SrCaTi2N4 [P4mm, No. 99] by r²SCAN => vibrational entropy S_vib at T = 50 K 8.8 J/(mol K), vibrational entropy S_vib at T = 100 K 38.4 J/(mol K), vibrational entropy S_vib at T = 200 K 103.2 J/(mol K), vibrational entropy S_vib at T = 298 K 158.4 J/(mol K), vibrational entropy S_vib at T = 600 K 278.4 J/(mol K), vibrational entropy S_vib at T = 1000 K 375.2 J/(mol K)
Co4Ni4AsP3 [I4mm, No. 107], pressure: 10 GPa by PBEsol+DMFT => Sommerfeld parameter γ 8.80 mJ/(mol K²)
amorphous Ge0.31Si0.22Te0.3Se0.17 by r2SCAN+rVV10 (remark: a learned potential made the glass) => phonon entropy at 300 K 4.56 k_B per atom, zero-point vibrational energy 32.1 meV per atom
Ba2Cu2CrF12 [P-1, No. 2] by r²SCAN => hull distance 0.0 meV per atom, atomisation energy per atom 4.53 eV/atom, Fermi-level density of states 0.25 per eV per atom, unenhanced Sommerfeld coefficient γ 10.0 mJ/(mol K²), ρ_calc 5.06 g/cm^3
FeCoPtMn5 [Pmm2], on the lattice of FeCoPtNi5 by PBEsol+DMFT => Sommerfeld parameter γ 89.44 mJ/(mol K²)
Co3Zn [P4/mmm, No. 123] by r²SCAN => hull distance 41 meV per atom, atomisation energy per atom 3.90 eV/atom, Fermi-level density of states 0.50 per eV per atom, unenhanced Sommerfeld coefficient γ 4.72 mJ/(mol K²), ρ_calc 8.79 g/cm^3
Na2TlCdF8 [Pmmm] by r²SCAN => hull distance 50 meV per atom, atomisation energy per atom 3.29 eV/atom, Fermi-level density of states 0.55 per eV per atom, unenhanced Sommerfeld coefficient γ 15.5 mJ/(mol K²), ρ_calc 5.55 g/cm^3, ΔEf with SOC -2.254 eV/atom
Ba3SrMg8 [P3m1, No. 156] by r²SCAN => hull distance 3 meV per atom, atomisation energy per atom 1.90 eV/atom, Fermi-level density of states 0.80 per eV per atom, unenhanced Sommerfeld coefficient γ 22.7 mJ/(mol K²), ρ_calc 2.88 g/cm^3
W5N6 [P63/mcm] by r²SCAN => vibrational entropy S_vib at T = 50 K 7 J/(mol K), vibrational entropy S_vib at T = 100 K 37 J/(mol K), vibrational entropy S_vib at T = 200 K 111 J/(mol K), vibrational entropy S_vib at T = 298 K 179 J/(mol K), vibrational entropy S_vib at T = 600 K 337 J/(mol K), vibrational entropy S_vib at T = 1000 K 468 J/(mol K)
Y4GaTe2S [P2/m] by r2SCAN+rVV10 => hull distance 24 meV per atom, atomisation energy per atom 5.14 eV/atom, Fermi-level density of states 0.39 per eV per atom, unenhanced Sommerfeld coefficient γ 7.44 mJ/(mol K²), ρ_calc 5.64 g/cm^3, ΔEf with SOC -1.578 eV/atom
FeCoGaAl [I-4m2, No. 119] by r²SCAN => hull distance 101 meV per atom, atomisation energy per atom 4.18 eV/atom, Fermi-level density of states 0.25 per eV per atom, unenhanced Sommerfeld coefficient γ 2.32 mJ/(mol K²), ρ_calc 7.30 g/cm^3
Ag2In2Bi [P4/mbm, No. 127] by r²SCAN => hull distance 143 meV per atom, atomisation energy per atom 2.49 eV/atom, Fermi-level density of states 0.37 per eV per atom, unenhanced Sommerfeld coefficient γ 4.35 mJ/(mol K²), ρ_calc 9.28 g/cm^3, ΔEf with SOC 0.080 eV/atom